With hybrid DFT (HSE06), we obtain for intermetallic MnPd8 [I4/mmm] (collinear AFM, moments changing sign from one (001) plane to the next) a calculated band gap of 0.0 eV.
Calculations on Na2K4TeO6 [P2_1/c] with r²SCAN shifted to the HSE06 gap yield a refractive index at long wavelengths of 1.69, an electronic permittivity of 2.84, a refractive index at 589 nm of 1.71, a birefringence at long wavelengths of 0.013, a birefringence at 589 nm of 0.014 and a Abbe number of 40.